Calculated properties

| crystal | symmetry | system | functional | result |
|---|---|---|---|---|
| ZnMn3Te4 | I-42m | - | r2SCAN+rVV10 | mean atomic volume 30 Å^3/atom |
| FeKNO7P | P-1 | - | r2SCAN+U | mean atomic volume 13 Å^3/atom |
| AlAs3Ga3P | Amm2 | -0.75% biaxial strain in the (001) plane | PBEsol | calculated band gap 0.9 eV |
| Cu2IrZn5 | I4/mmm | - | r²SCAN | number of electrons in occupied 5d states per Ir atom 8.6; EF-referenced center of mass of the occupied Ir 5d partial DOS -2.77 eV; number of electrons in occupied 3d states per Cu atom 9.8; EF-referenced center of mass of the occupied Cu 3d partial DOS -3.49 eV; number of electrons in occupied 3d states per Zn atom 10; EF-referenced center of mass of the occupied Zn 3d partial DOS -7.80 eV |
| CCa3 | Cmme | - | HISS | mean atomic volume 30 Å^3/atom |
| Ba2Co3Cu5O24Sr6 | P2 | - | r2SCAN+U | ΔHf -1.7 eV/atom |
| O2Sc2Se | P6_3/mmc | - | r2SCAN+SOC | Seebeck coefficient at zero doping and T = 900 K 50 uV/K |
| Br6GaRb5 | C2/m | - | HSE06 | calculated band gap 4.8 eV |